When Al2 La8 Pd1 [C2/m, no. 12] is calculated with r2SCAN meta-GGA, the reflectance at 450 nm is 64 %, the reflectance at 550 nm is 65 %, the reflectance at 633 nm is 64 % and the reflectance at 650 nm is 64 %.
When Au4 La1 Zn6 [P-6m2, no. 187] is calculated with r2SCAN meta-GGA, the reflectance at 450 nm is 61 %, the reflectance at 550 nm is 71 %, the reflectance at 633 nm is 77 % and the reflectance at 650 nm is 77 %.